{"compound": "Fe2Co5Be", "space_group": "Pbam", "method": "r2SCAN meta-GGA", "volume of the unit cell (Z = 2) [Å³]": 171.8}
{"compound": "LaAgO2", "space_group": "R-3m", "method": "SevenNet-0 (machine-learned potential)", "volume of the unit cell (hexagonal axes) [Å³]": 237.8, "number of atoms in the cell": 12}
{"compound": "ordered Cd0.25Hg0.75S0.5Te0.5", "space_group": "Amm2", "method": "r2SCAN meta-GGA", "volume of the unit cell (16 atoms) [Å³]": 487.3, "volume per atom [Å³]": 30.45}
{"compound": "Ga6PSb3As2", "space_group": "C2", "method": "r2SCAN meta-GGA", "volume of the unit cell (24 atoms) [Å³]": 605.6}
{"compound": "CuZnPS4", "space_group": "I-4", "method": "HSE06 hybrid DFT", "volume of the unit cell [Å³]": 271.3, "number of formula units Z": 2, "volume per atom [Å³]": 19.38}
{"compound": "ScNiB2", "space_group": "Pnma", "method": "r2SCAN meta-GGA", "volume of the unit cell [Å³]": 164.3, "number of formula units Z": 4, "volume per atom [Å³]": 10.27}
{"compound": "VWCN", "space_group": "Amm2", "method": "r2SCAN meta-GGA", "volume of the unit cell [Å³]": 152.9, "number of formula units Z": 4}
{"compound": "LuSnTaO6", "space_group": "P2_1/c", "method": "r2SCAN meta-GGA", "volume of the unit cell [Å³]": 439.6, "number of formula units Z": 4}
{"compound": "Sr2ZnNP", "space_group": "P2_1/m", "method": "mBEEF", "volume of the unit cell [Å³]": 220.7, "number of atoms in the cell": 10}
{"compound": "neodymium gallate", "space_group": "Pnma", "method": "B3LYP", "volume of the unit cell (Z = 4) [Å³]": 238.6}
{"compound": "ordered Cd0.5Zn0.25Hg0.25Se0.5Te0.5", "space_group": "Cm", "method": "Stillinger-Weber (force field)", "volume of the unit cell [Å³]": 939.6, "number of atoms in the cell": 32}
{"compound": "Mg2CrO4", "space_group": "Fd-3m", "method": "r²SCAN+U", "volume of the unit cell (56 atoms) [Å³]": 569.5, "volume per atom [Å³]": 10.17}